HfTaS2Se2 in Cm, freestanding sheet, 1 layer
functional: rVV10
cleavage energy: 0.44 J m⁻²

SiS2 in Pa-3
functional: rev-vdW-DF2
energy per atom referenced to the C2/m structure: 247.6 meV/atom

BaAuSeF in Cmme, electrons as charge carriers
functional: r²SCAN with spin–orbit coupling
S (600 K, doping 1e+18 cm⁻³): -565 uV/K
S (600 K, doping 1e+19 cm⁻³): -369 uV/K
S (600 K, doping 1e+20 cm⁻³): -192 uV/K
S (600 K, doping 1e+21 cm⁻³): -80 uV/K

C7H7N3O2S in P-1
functional: r²SCAN with spin–orbit coupling
valence-band spin-splitting energy: 0.00 meV
linear spin-splitting coefficient for holes: 0.00 eV Å
spin-orbit-induced spin splitting in the conduction band: 0.00 meV
conduction-band spin-splitting constant α: 0.00 eV Å

GdMo5O8 in P21/c
functional: r²SCAN+U shifted to the HSE06 gap
calculated onset energy in excess of the band gap Eg: 0.02 eV
energy at which direct absorption first reaches 10 per micrometre: 1.92 eV
589 nm absorption coefficient due to k-conserving transitions: 8.5 per μm
photovoltaic efficiency limit of a 0.5 μm film from direct optical transitions: 30.7 %

NaLiMgS2 in P3m1
functional: PBEsol
Voigt–Reuss–Hill shear modulus: 22.24 GPa
modulus of elasticity (Hill average): 55.88 GPa
second-order elastic constant C11: 79.04 GPa
second-order elastic constant C12: 31.52 GPa
second-order elastic constant C13: 20.22 GPa

CoNiIrGa in F-43m
functional: r2SCAN
λ_dip (reflectance): 470 nm
R at the reflectance dip: 41 %

Nb5Ge in Cmmm
functional: r2SCAN
second-order elastic constant C44: 70.3 GPa
second-order elastic constant C55: 88.4 GPa
second-order elastic constant C66: 20.9 GPa